[r2SCAN, with independent particles] orthorhombic Ru₆Tm₅U [#71]: film's extinction coefficient k at 193 nm = 2.19, film's refractive index n at 193 nm = 1.58, thickness for an optical density of 3 at 193 nm = 49 nm
[r2SCAN with the gap of HSE06, with independent particles] CaY4ReIr2AlH24 [P3m1]: film's extinction coefficient k at 193 nm = 1.31, film's refractive index n at 193 nm = 2.33
[r2SCAN with the gap of HSE06, with independent particles] hexagonal MoN₄Si₂ [#194]: film's extinction coefficient k at 193 nm = 1.30, film's refractive index n at 193 nm = 2.94
[r2SCAN+rVV10 with the gap of HSE06, with independent particles] triclinic BrCl₃F₄O₈Sb₈ [#1]: film's extinction coefficient k at 193 nm = 1.22, film's refractive index n at 193 nm = 2.21
[r2SCAN with the gap of HSE06, with independent particles] tetragonal BaLa₂S₄ [#122]: film's extinction coefficient k at 193 nm = 1.83, film's refractive index n at 193 nm = 2.42
[r2SCAN+rVV10, with independent particles] Hf4GeN3 [P63/mmc]: film's extinction coefficient k at 193 nm = 1.49, film's refractive index n at 193 nm = 2.16